Simulation summary

## ordered Cd0.5Zn0.5GeAs2 [I-4]
DFT-r2SCAN results
maximum phonon wavenumber: 276 1/cm
maximum longitudinal phonon frequency at the Gamma point: 276 1/cm
phonon band center: 166 1/cm
Debye characteristic temperature from the first moment of the phonon spectrum: 318 K
maximum phonon gap width Δω_max: 13 1/cm
ZPE: 30.9 meV per atom

## Zr4Co intermetallic [Ibam]
EAM (force field) results
Hill shear modulus: 28.20 GPa
isotropic Young's modulus in the Voigt–Reuss–Hill (VRH) scheme: 77.99 GPa
Poisson's ratio (Voigt–Reuss–Hill average): 0.383
longitudinal sound velocity vl (polycrystalline): 4.632 km s⁻¹
transverse acoustic velocity vT in polycrystalline form: 2.019 km s⁻¹
elastic Debye temperature θD: 248.7 K

## monoclinic HfO2 [P21/c], Mg on Hf's site next to Si on Hf's site
DFT-HSE06 results
remark: some electrons of Mg_Hf–Si_Hf(-4) may be the host's own; Mg_Hf–Si_Hf(-4) may not be converged
total spin moment for q = -4: 0 μ_B

## FeH3C4PO4 [Cc]
r2SCAN+rVV10 results
principal component of the electric field gradient at the iron site: 12.9 ×10²¹ V/m²
EFG asymmetry parameter η at the Fe site: 0.08
principal component of the electric field gradient at the phosphorus site: -4.97 ×10²¹ V/m²
EFG asymmetry parameter η at the P site: 0.14

## ZnMn2F6 [P42/mnm]
r2SCAN+U results
shortest Zn–F bond length: 2.03 Å
shortest Mn–F bond length: 2.10 Å

## Ca2Pt3In intermetallic [R-3m]
DFT-r2SCAN results
mean Bader effective charge QB of Ca: 1.39 e
mean Bader effective charge QB of Pt: -1.06 e
mean Bader effective charge QB of In: 0.40 e

## yttrium nickel silicide (Y2NiSi2) [C2/m]
DFT-r2SCAN results
C46: 7.9 GPa

## copper zinc silicide (Cu6Zn2Si) [C2/m]
DFT-r2SCAN results
copper 3d occupation number per atom: 9.8
normalized first moment of the occupied Cu 3d projected density of states about EF: -3.46 eV
zinc 3d occupation number per atom: 10
normalized first moment of the occupied Zn 3d projected density of states about EF: -7.85 eV
silicon 3p occupation number per atom: 3.6
normalized first moment of the occupied Si 3p projected density of states about EF: -4.46 eV

## calcium nitride (Ca2N) [P-3m1]
r2SCAN+rVV10 results
C11: 108 GPa
C12: 29.7 GPa
C13: 4.9 GPa
C33: 61.6 GPa
C44: 1.7 GPa
C14: -1.4 GPa

## lanthanum magnesium titanium oxide (La2MgTiO6) [C2/m]
DFT-r2SCAN results
energy above the convex hull: 5 meV per atom
crystal binding energy relative to isolated atoms: 6.69 eV/atom
density: 6.09 g/cm3

## BaGeB2Se6 [P1]
DFT-r2SCAN results
remark: without LO-TO splitting
top zone-centre optical mode: 622 1/cm

## a-Ge37Te63
r2SCAN+rVV10 results
remark: a learned potential made the glass; this method failed its lab check; its conductivities tend to be low
AF thermal conductivity at 600 K: 0.142 W/m·K

## W2Ni3Ir4 intermetallic [C2/m]
DFT-r2SCAN results
mean Bader effective charge QB of W: 1.19 e
mean Bader effective charge QB of Ni: 0.04 e
mean Bader effective charge QB of Ir: -0.63 e

## thallium yttrium bromide (TlYBr4) [C2/m]
r2SCAN+rVV10 shifted to the HSE06 gap results
RI (589 nm, ⊥ bc plane): 1.97
refractive index nb at 589 nm: 2.01
real part of the refractive index for E ∥ c at 589 nm: 2.10

## Cd(C4H3O2N2)Cl·H2O [P2_1/c]
r2SCAN+rVV10 results
density: 2.61 g/cm3
energy relative to competing phases: 164 meV per atom
crystal binding energy relative to isolated atoms: 4.58 eV/atom

## FrBrCl2 [R-3m]
r2SCAN+rVV10 shifted to the HSE06 gap results
theoretical onset–gap separation (E_onset − E_gap): 0.28 eV
energy at which direct absorption first reaches 10 per micrometre: 4.83 eV
coefficient of direct absorption for 589 nm light: 0.00 per μm
photovoltaic efficiency limit of a 0.5 μm film from direct optical transitions: 0.1 %